Calculated properties

InPd2Sb (space group No. 123) | PBEsol | total magnetic moment per formula unit: 0.00 μB
C2N2NiSe2 (space group No. 12) | AM05+U+SOC (remark: another spin order may be lower) | total spin moment: 1.99 μB per formula unit
AlCa2Zn16 (space group No. 160) | r2SCAN | total spin moment per formula unit: 0.00 μB
HfN4VZr2 (space group No. 139) | r2SCAN (remark: not the ground state) | magnetic moment per formula unit: 2.03 μB
InNb3TiZr (space group No. 99) | r2SCAN+rVV10 | net magnetic moment: 0.00 μB per formula unit
F4Li2Mg (space group No. 91) | r2SCAN | total magnetic moment per formula unit: 0.00 μB
Al3Hf2Zn3 (space group No. 99) | r2SCAN | total magnetic moment: 0.00 μB per formula unit
BCuPt3S5 (space group No. 17) | r2SCAN | total spin moment: 0.00 μB/formula unit
TiGeO4 (space group Cmcm) | HSE06 | net magnetisation per formula unit: 0.00 μ_B
Ti4NH (space group I41md) | r2SCAN | net magnetisation per formula unit: 0.00 μ_B
chromium(III) fluoride (CrF3) (space group No. 167) | LAK (remark: other calculations of this phase find no net moment) | net moment: 3.0 μB/formula unit
CrF4O4V3 (space group No. 40) | r2SCAN (remark: another spin order may be lower) | total spin moment per formula unit: 9.0 μB
CuNi (space group No. 221) | LDA | total magnetic moment: 0.07 μB/formula unit
Cl6S3Se3 (space group No. 146) | r2SCAN+D4 | magnetic moment per formula unit: 0.00 μB
CoPt2Sc (space group No. 123) | vdW-DF2 (remark: other calculations of this phase find no net moment) | total magnetic moment: 1.58 μB/formula unit
GeN2OZn2 (space group No. 119) | r2SCAN | net moment: 0.00 μB/formula unit